Compound, Symmetry, System, Theory, Remark, Result
orthorhombic LiB₁₃C₂, Imma, p-type transport, HSE06 with spin–orbit coupling, -, Seebeck coefficient at 300 K (doping 1e+18 per cm³) 532 μV/K; Seebeck coefficient at 300 K (doping 1e+19 per cm³) 335 μV/K; Seebeck coefficient at 300 K (doping 1e+20 per cm³) 143 μV/K; Seebeck coefficient at 300 K (doping 1e+21 per cm³) 75 μV/K
Ti₅Ge₂.₂₅Ga₀.₇₅, P6₃/mcm, random mixed crystal, r2SCAN, -, mean sizes of spin moments in atomic spheres (Ti) 0.07 μB
tetragonal Mg₃Ag₂, I4/mmm, -, r2SCAN+rVV10, -, density 5.15 g/cm³; energy above competing phases 6 meV/atom; cohesive energy 2.52 eV/atom; states at Fermi level 0.26 per eV per atom
ZrN(100) on a ZrOS(110) substrate, -, -, r2SCAN+rVV10, this method failed a lab check: work of separation, work of separation 1.22 J/m²
MnCoGe, Pnma, -, r2SCAN, -, mean linear thermal expansion at 300 K 12.4 ppm/K; mean linear thermal expansion from 300 to 1000 K 13.5 ppm/K; fully quasi harmonic thermal expansion at 300 K 13.4 ppm/K; electrons part of thermal expansion 0.3 ppm/K; mean Gruneisen parameter at 300 K 1.70; thermal pressure at 300 K 5.0 MPa/K
FeBi2O6, Pnnm, -, PBEsol+DMFT, -, calculated band gap 0.00 eV
monoclinic ZnAuF₆, P2₁/c, -, r2SCAN, -, field gradient Vzz (Zn) -7.31 ×10²¹ V/m²; field gradient's asymmetry (Zn) 0.05; quadrupole coupling size (Zn) 21.6 MHz; highest NQR line (Zn) 6.47 MHz
monoclinic CsLi₂(SH)₃, P2₁/m, -, r2SCAN, -, shear modulus 7.2 GPa; Young's modulus 18.5 GPa; Poisson ratio 0.28; density 2.31 g/cm³; hydrostatic bulk modulus 13.4 GPa; universal anisotropy index 0.57
hexagonal KNbSe₂, P6₃/mmc, -, r2SCAN+rVV10, -, energy of formation -1.20 eV/atom
TlAgAcBr5, C2/c, -, r2SCAN+rVV10, -, energy of formation -1.43 eV/atom
trigonal Mg₃Sc₆Hf₂Te₁₆, P-3m1, element: Te, r2SCAN+rVV10, -, energy of a vacancy of Te in a face 3.30 eV
orthorhombic SrZnIn₂, Cmcm, -, r2SCAN, "metallic, and in good metals electrons carry most of the heat", bulk over shear modulus 1.60; longitudinal sound speed 3.68 km/s; transverse sound speed 2.15 km/s; mean sound speed 2.38 km/s; Debye temperature 238 K; minimum lattice thermal conductivity 0.50 W/(m K)
layered LiCoO2, R-3m, +3.6% uniaxial strain along [1-100], r2SCAN+rVV10, -, "energy relative to the unstrained cell 11.16 meV/atom; uniaxial stress, positive in tension 12.54 GPa"
rhombohedral W₂Al₃C₅, R-3m, -, r2SCAN, -, energy of formation 0.20 eV/atom
AgCuZrTe3, C2/m, "(100) surface, ending in Cu over Te, from the bulk band edges", HSE06, -, surface ionization energy 4.97 eV
BaSc2Te4, Pnma, interstitial Ba, HSE06, further charges may be stable, transition level above valence band (+2/+1) 0.95 eV; transition level below conduction band (+2/+1) 0.09 eV; transition level above valence band (+1/0) 1.02 eV; transition level below conduction band (+1/0) 0.02 eV